At the r²SCAN+rVV10 level, monolayer MoSe2 on Td-WTe2 shows a rigid work of separation of 0.274 J m-2, an out-of-plane spacing between the 2D layer and the electrode of 3.494 Å, a work function Φ of the contact of 4.595 eV and a vacuum level change (sheet-covered minus bare surface) of 0.084 eV.